Simulation summary

Task: estimate the DFT-PBEsol result for Rb2Pt3S4 in Fmmm.
Answer: unit cell volume (Z = 4) 888.3 Å³

Q: What does DFT-PBE give for Au$_{2}$Ge$_{2}$Te$_{5}$ in P$\bar{3}$m1?
A: The unit cell volume is 235.4 Å³ and the number of formula units Z is 1.